At the r2SCAN shifted to the HSE06 gap level, K3Tl2RhO6 in C2/m, monoclinic shows a zero-frequency electronic refractive index of 2.37, an ε∞ of 5.63, an index of refraction n for 589 nm light of 2.71, an optical birefringence (λ → ∞) of 0.478, a Δn(589 nm) of 0.825 and a direct optical absorption onset E_onset at 1 μm⁻¹ of 2.26 eV.
According to r2SCAN+rVV10 shifted to the HSE06 gap, Cs3Rb2CuSb2 in R-3m, rhombohedral has a zero-frequency electronic refractive index of 2.55, an ε∞ of 6.48, an index of refraction n for 589 nm light of 3.47, an optical birefringence (λ → ∞) of 0.304, a Δn(589 nm) of 1.049 and a direct optical absorption onset E_onset at 1 μm⁻¹ of 1.85 eV.
According to r2SCAN shifted to the HSE06 gap + SOC, LaAt3 in Cmcm, orthorhombic has a zero-frequency electronic refractive index of 2.54, an ε∞ of 6.46, an index of refraction n for 589 nm light of 2.95, an optical birefringence (λ → ∞) of 0.167, a Δn(589 nm) of 0.342 and a direct optical absorption onset E_onset at 1 μm⁻¹ of 2.02 eV.
According to r2SCAN+rVV10 shifted to the HSE06 gap, Na3Ce2ZrSe6 in C2/m, monoclinic has a zero-frequency electronic refractive index of 2.75, an ε∞ of 7.54, an index of refraction n for 589 nm light of 2.35, an optical birefringence (λ → ∞) of 0.553, a Δn(589 nm) of 0.549 and a direct optical absorption onset E_onset at 1 μm⁻¹ of 0.72 eV.
At the r2SCAN shifted to the HSE06 gap level, NaVOF4·H2O in Pna21, orthorhombic shows a zero-frequency electronic refractive index of 1.59, an ε∞ of 2.53, an index of refraction n for 589 nm light of 1.61, an optical birefringence (λ → ∞) of 0.029, a Δn(589 nm) of 0.031 and a νd of 36.
At the r2SCAN+U+rVV10 shifted to the HSE06 gap level, Li2CaMnCl8 in P-1, triclinic shows a zero-frequency electronic refractive index of 2.00, an ε∞ of 4.02, an index of refraction n for 589 nm light of 2.19, an optical birefringence (λ → ∞) of 0.052, a Δn(589 nm) of 0.207 and a direct optical absorption onset E_onset at 1 μm⁻¹ of 1.72 eV.
According to r2SCAN+rVV10 shifted to the HSE06 gap, Tl3Ce3PaS8 in R-3m, rhombohedral has a zero-frequency electronic refractive index of 2.36, an ε∞ of 5.57, an index of refraction n for 589 nm light of 2.41, an optical birefringence (λ → ∞) of 0.071, a Δn(589 nm) of 0.046 and a direct optical absorption onset E_onset at 1 μm⁻¹ of 1.95 eV.
At the r2SCAN shifted to the HSE06 gap level, PmScNpO6 in P-31c, trigonal shows a zero-frequency electronic refractive index of 2.04, an ε∞ of 4.16, an index of refraction n for 589 nm light of 2.09, an optical birefringence (λ → ∞) of 0.139, a Δn(589 nm) of 0.152 and a νd of 29.
At the r2SCAN+rVV10 shifted to the HSE06 gap level, Ag3NbSe2S2 in Cmm2, orthorhombic shows a zero-frequency electronic refractive index of 2.43, an ε∞ of 5.91, an index of refraction n for 589 nm light of 2.66, an optical birefringence (λ → ∞) of 0.018, a Δn(589 nm) of 0.037 and a direct optical absorption onset E_onset at 1 μm⁻¹ of 2.72 eV.
According to r2SCAN shifted to the HSE06 gap, NaCa2InF8 in Pmmm, orthorhombic has a zero-frequency electronic refractive index of 1.47, an ε∞ of 2.16, an index of refraction n for 589 nm light of 1.48, an optical birefringence (λ → ∞) of 0.016, a Δn(589 nm) of 0.016 and a νd of 86.
At the r2SCAN+rVV10 shifted to the HSE06 gap level, Rb2BaCaCl6 in P21/c shows a zero-frequency electronic refractive index of 1.62, an ε∞ of 2.61, an index of refraction n for 589 nm light of 1.64, an optical birefringence (λ → ∞) of 0.004, a Δn(589 nm) of 0.004 and a νd of 47.
According to r2SCAN+rVV10 shifted to the HSE06 gap, C7H9NO2S in P1, triclinic has a zero-frequency electronic refractive index of 1.73, an ε∞ of 3.00, an index of refraction n for 589 nm light of 1.77, an optical birefringence (λ → ∞) of 0.182, a Δn(589 nm) of 0.211 and a νd of 27.
According to r2SCAN+rVV10 shifted to the HSE06 gap, C6H4F2 in P21/c, monoclinic has a zero-frequency electronic refractive index of 1.71, an ε∞ of 2.92, an index of refraction n for 589 nm light of 1.75, an optical birefringence (λ → ∞) of 0.310, a Δn(589 nm) of 0.341 and a νd of 26.
According to r2SCAN shifted to the HSE06 gap, Cs2LiCuH4 in Fddd, orthorhombic has a zero-frequency electronic refractive index of 1.87, an ε∞ of 3.48, an index of refraction n for 589 nm light of 1.96, an optical birefringence (λ → ∞) of 0.043, a Δn(589 nm) of 0.073 and a νd of 12.
At the r2SCAN+U shifted to the HSE06 gap level, Ba2CeUO6 in I4/m, tetragonal shows a zero-frequency electronic refractive index of 1.96, an ε∞ of 3.85, an index of refraction n for 589 nm light of 2.00, an optical birefringence (λ → ∞) of 0.032, a Δn(589 nm) of 0.034 and a νd of 36.
At the r2SCAN+rVV10 shifted to the HSE06 gap level, Rb4(O2)2Cl in P2/m, monoclinic shows a zero-frequency electronic refractive index of 1.53, an ε∞ of 2.35, an index of refraction n for 589 nm light of 1.56, an optical birefringence (λ → ∞) of 0.092, a Δn(589 nm) of 0.130 and a direct optical absorption onset E_onset at 1 μm⁻¹ of 2.77 eV.
At the r2SCAN shifted to the HSE06 gap level, Y4C2SeS in P-6m2, hexagonal shows a zero-frequency electronic refractive index of 3.29, an ε∞ of 10.8, an index of refraction n for 589 nm light of 3.21, an optical birefringence (λ → ∞) of 0.359, a Δn(589 nm) of 0.430 and a direct optical absorption onset E_onset at 1 μm⁻¹ of 0.99 eV.
According to r2SCAN shifted to the HSE06 gap, MgC2O4 in P21/c, monoclinic has a zero-frequency electronic refractive index of 1.67, an ε∞ of 2.78, an index of refraction n for 589 nm light of 1.69, an optical birefringence (λ → ∞) of 0.253, a Δn(589 nm) of 0.265 and a νd of 48.
According to r2SCAN+rVV10 shifted to the HSE06 gap, Pt2SnSe6 in C2/m, monoclinic has a zero-frequency electronic refractive index of 3.61, an ε∞ of 13.0, an index of refraction n for 589 nm light of 5.10, an optical birefringence (λ → ∞) of 0.380, a Δn(589 nm) of 0.845 and a direct optical absorption onset E_onset at 1 μm⁻¹ of 1.61 eV.
According to r2SCAN shifted to the HSE06 gap, CDO-type zeolite SiO2 in Cmcm, orthorhombic has a zero-frequency electronic refractive index of 1.38, an ε∞ of 1.90, an index of refraction n for 589 nm light of 1.39, an optical birefringence (λ → ∞) of 0.002, a Δn(589 nm) of 0.002 and a νd of 86. In the lab, SiO2 (amorphous) shows an electronic permittivity of 2.13 (293 K, square of refractive index). In the lab, SiO2 (quartz) shows a refractive index of 1.544 (at 589 nm, uniaxial crystal). In the lab, SiO2 (quartz, P3121) shows a size of the birefringence of 0.009 (approximate value).
At the r2SCAN shifted to the HSE06 gap level, KIrF6 in R-3, rhombohedral shows a zero-frequency electronic refractive index of 1.69, an ε∞ of 2.84, an optical birefringence (λ → ∞) of 0.048, a Δn(589 nm) of 0.796 and a direct optical absorption onset E_onset at 1 μm⁻¹ of 2.01 eV.
At the r2SCAN+rVV10 shifted to the HSE06 gap level, C17H16N4 in Pc, monoclinic shows a zero-frequency electronic refractive index of 2.11, an ε∞ of 4.46, an optical birefringence (λ → ∞) of 0.968, a Δn(589 nm) of 4.833 and a direct optical absorption onset E_onset at 1 μm⁻¹ of 1.86 eV.
At the r2SCAN+rVV10 shifted to the HSE06 gap level, Rb5AsS4Cl2 in Amm2, orthorhombic shows a zero-frequency electronic refractive index of 1.76, an ε∞ of 3.09, an index of refraction n for 589 nm light of 1.80, an optical birefringence (λ → ∞) of 0.009, a Δn(589 nm) of 0.008 and a νd of 24.
At the r2SCAN+rVV10 shifted to the HSE06 gap level, CsKNbSe2S in C2/m, monoclinic shows a zero-frequency electronic refractive index of 2.17, an ε∞ of 4.70, an index of refraction n for 589 nm light of 2.32, an optical birefringence (λ → ∞) of 0.258, a Δn(589 nm) of 0.262 and a direct optical absorption onset E_onset at 1 μm⁻¹ of 2.02 eV.
According to r2SCAN+rVV10 shifted to the HSE06 gap, Rb2U3SnS8 in R3m, rhombohedral has a zero-frequency electronic refractive index of 2.33, an ε∞ of 5.45, an index of refraction n for 589 nm light of 2.94, an optical birefringence (λ → ∞) of 0.464, a Δn(589 nm) of 1.190 and a direct optical absorption onset E_onset at 1 μm⁻¹ of 2.28 eV.
At the r2SCAN+U shifted to the HSE06 gap level, Sr3CaMn2Ti2O12 in Cmm2, orthorhombic shows a zero-frequency electronic refractive index of 2.37, an ε∞ of 5.62, an index of refraction n for 589 nm light of 2.56, an optical birefringence (λ → ∞) of 0.002, a Δn(589 nm) of 0.006 and a direct optical absorption onset E_onset at 1 μm⁻¹ of 2.52 eV.
At the r2SCAN+rVV10 shifted to the HSE06 gap level, C14H26N4 in P-1, triclinic shows a zero-frequency electronic refractive index of 1.75, an ε∞ of 3.07, an index of refraction n for 589 nm light of 1.84, an optical birefringence (λ → ∞) of 0.422, a Δn(589 nm) of 0.589 and a direct optical absorption onset E_onset at 1 μm⁻¹ of 3.49 eV.
According to r2SCAN shifted to the HSE06 gap, SrMnOS in Pnma, orthorhombic has a zero-frequency electronic refractive index of 2.07, an ε∞ of 4.30, an index of refraction n for 589 nm light of 2.15, an optical birefringence (λ → ∞) of 0.111, a Δn(589 nm) of 0.139 and a νd of 18.
According to r2SCAN+U+rVV10 shifted to the HSE06 gap, CoHfF6 in C2/m has a zero-frequency electronic refractive index of 1.54, an ε∞ of 2.36, an index of refraction n for 589 nm light of 1.55, an optical birefringence (λ → ∞) of 0.069, a Δn(589 nm) of 0.072 and a νd of 77.
At the r2SCAN shifted to the HSE06 gap level, Ce2Pa2O7 in Fd-3m, cubic shows a zero-frequency electronic refractive index of 2.90, an ε∞ of 8.40, an index of refraction n for 589 nm light of 1.70, a direct optical absorption onset E_onset at 1 μm⁻¹ of 0.95 eV, a calculated absorption onset relative to the band gap of 0.05 eV and a direct optical absorption onset E_onset at 10 μm⁻¹ of 1.05 eV.
At the r2SCAN+U shifted to the HSE06 gap level, Cs2UBr2Cl4 in I4/mmm, tetragonal shows a zero-frequency electronic refractive index of 1.71, an ε∞ of 2.92, an index of refraction n for 589 nm light of 1.74, an optical birefringence (λ → ∞) of 0.015, a Δn(589 nm) of 0.018 and a νd of 35.
According to r2SCAN+rVV10 shifted to the HSE06 gap, C10H12CuN4O6 in P-1, triclinic has a zero-frequency electronic refractive index of 1.69, an ε∞ of 2.86, an index of refraction n for 589 nm light of 1.72, an optical birefringence (λ → ∞) of 0.144, a Δn(589 nm) of 0.156 and a νd of 38.